Calculations on monoclinic Li₂GeSe₃ [Cc] with MACE-MPA-0 (machine-learned potential) yield a unit-cell volume of 589.3 Å³ and a number of atoms in the cell of 24. Calculations on TaSi [Pnma] with r²SCAN+SOC yield a unit-cell volume of 121.1 Å³ and a number of formula units Z of 4.